DFT results

## Au₄In₇Sb (space group P-43m)
PET-OMAD-S (machine-learned potential) results
cell volume (12 atoms): 282.9 Å³

## IrNiSi (space group F-43m)
DFT-PBE results
cell volume (12 atoms): 171.1 Å³

## InAlTe3 (space group R-3)
WC results
cell volume (hexagonal axes): 891.8 Å³
number of atoms in the cell: 30

## NaTl₂MoF₆ (space group Fm-3m)
r2SCANh results
cell volume (Z = 4): 634.8 Å³

## Ca₂CdIrO₆ (space group R-3)
DFT-r2SCAN results
cell volume (hexagonal axes): 386.7 Å³
number of formula units Z: 3

## Bi₂Te₃ (space group Immm)
r2SCAN+rVV10 results
cell volume: 358.5 Å³
number of atoms in the cell: 10

## CuNi₃Fe₅Cr₃O₁₆ (space group Cm)
DFT-r2SCAN results
cell volume (56 atoms): 569.5 Å³

## ScGaN2 (space group R-3m)
DFT-PBEsol results
cell volume (hexagonal axes): 247.6 Å³
number of atoms in the cell: 24
volume per atom: 10.32 Å³

## TaNb2P3 (space group C2/m)
PET-OMat-S (machine-learned potential) results
cell volume: 390.2 Å³
number of formula units Z: 4

## Ba₂AlPSe₆ (space group P4/mmm)
DFT-PBE results
cell volume (10 atoms): 259.0 Å³
volume per atom: 25.90 Å³

## W₃Be₂B₂ (space group Immm)
DFT-r2SCAN results
cell volume (Z = 2): 141.8 Å³

## K₂HgSnSe₄ (space group I-42m)
r2SCAN+rVV10 results
cell volume: 448.5 Å³
number of atoms in the cell: 16

## Pt2Te3Se (space group Pmc21)
DFT-PBEsol results
cell volume: 280.1 Å³
number of atoms in the cell: 12

## BiSbS₃ (space group P2₁/m)
PET-OMAD-S+D3(BJ) (machine-learned potential) results
cell volume (Z = 2): 232.8 Å³

## Ti₁₂CoAl₃ (space group P4/mmm)
DFT-r2SCAN results
cell volume (Z = 1): 259.8 Å³

## tetragonal Tl₂Ba₂CuO₆
PET-OMAD-S (machine-learned potential) results
cell volume: 344.2 Å³
number of atoms in the cell: 22

## full-Heusler TiRu₂Sn
optPBE-vdW results
cell volume (16 atoms): 251.2 Å³

## Sn₅P₃F₂ (space group R-3m)
DFT-r2SCAN results
cell volume (hexagonal axes, Z = 3): 674.1 Å³
volume per atom: 22.47 Å³

## Ba₃B₂N₄ (space group P2₁2₁2₁)
DFT-PBEsol results
cell volume: 673.8 Å³
number of atoms in the cell: 36

## ScCuSn (space group P6₃mc)
DFT-HSE06 results
cell volume: 115.1 Å³
number of formula units Z: 2

## ordered W₁.₅Mo₁.₅Pt (space group P-4m2)
DFT-r2SCAN results
cell volume: 123.9 Å³
number of atoms in the cell: 8

## TaNb3V4O20 (space group Pm)
DFT-r2SCAN results
cell volume: 461.4 Å³
number of formula units Z: 1
volume per atom: 16.48 Å³

## Rh₆Al₂B (space group Fm-3m)
DFT-r2SCAN results
cell volume (Z = 4): 475.2 Å³

## V8Ta (space group I4/mmm)
DFT-r2SCAN results
cell volume (Z = 2): 249.9 Å³
volume per atom: 13.88 Å³

## GaAlSb2 (space group Cm)
PET-MAD-S 1.6 (machine-learned potential) results
cell volume: 467.7 Å³
number of formula units Z: 4

## RbAgO₂ (space group Pmmm)
DFT (LDA) results
cell volume (4 atoms): 64.15 Å³
volume per atom: 16.04 Å³

## BaLaPt₂Zn₂ (space group P-3m1)
DFT-r2SCAN results
cell volume (Z = 1): 145.9 Å³

## SrRu₂SiP (space group I4mm)
DFT-PBEsol results
cell volume (Z = 2): 173.0 Å³
volume per atom: 17.30 Å³

## CoPtCu₄Al (space group Pm)
MACE-MPA-0 (machine-learned potential) results
cell volume: 180.1 Å³
number of formula units Z: 2
volume per atom: 12.87 Å³

## CaS·2H2O (space group P4mm)
r2SCAN+rVV10 results
cell volume (Z = 1): 81.44 Å³
volume per atom: 10.18 Å³

## NiSnN2 (space group I-42d)
DFT-PBEsol results
cell volume: 202.2 Å³
number of atoms in the cell: 16
volume per atom: 12.64 Å³

## Ba₂Hg₃Sn (space group Cm)
DFT-r2SCAN results
cell volume (12 atoms): 383.2 Å³